Calculated properties

According to r2SCAN, CsAgC2 (space group P42/mmc, No. 131) has a volume of the conventional unit cell (Z = 2) of 242.1 Å³.
At the r2SCAN level, SrSnSi (space group C2/m, No. 12) shows a volume of the conventional unit cell (12 atoms) of 340.8 Å³ and a volume per atom of 28.40 Å³.
At the HSE06 level, ordered Ba0.5Sr0.5TiO3 (space group Fm-3m, No. 225) shows a volume of the conventional unit cell of 488.4 Å³ and a number of atoms in the cell of 40.
At the r2SCAN level, LiPa9 (space group C2/m, No. 12) shows a volume of the conventional unit cell (Z = 4) of 971.2 Å³.
According to rev-vdW-DF2, GeS2 (space group P21/c) has a volume of the conventional unit cell of 291.2 Å³ and a number of atoms in the cell of 12.
According to rev-vdW-DF2, ZrMoSe2Te2 (space group P-3m1, No. 164) has a volume of the conventional unit cell (12 atoms) of 297.7 Å³.
At the r2SCAN level, Mg4ZnSe2Te3 (space group R3m) shows a volume of the conventional unit cell (hexagonal axes) of 894.3 Å³ and a number of formula units Z of 3.
According to r2SCAN, Na4V2O7 (space group P212121, No. 19) has a volume of the conventional unit cell (52 atoms) of 751.4 Å³ and a volume per atom of 14.45 Å³.
At the LDA level, Cr3Fe3Ir2 (space group P-6m2, No. 187) shows a volume of the conventional unit cell of 89.52 Å³ and a number of formula units Z of 1.
According to rev-vdW-DF2, HCN (space group Imm2, No. 44) has a volume of the conventional unit cell (6 atoms) of 79.74 Å³.
At the GFN1-xTB (tight binding) level, Pb3HgSe2Te2 (space group R3m, No. 160) shows a volume of the conventional unit cell (hexagonal axes) of 652.8 Å³ and a number of atoms in the cell of 24.
At the PBEsol+D3(BJ) level, In2SeS (space group R3m, No. 160) shows a volume of the conventional unit cell (hexagonal axes) of 309.8 Å³ and a number of formula units Z of 3.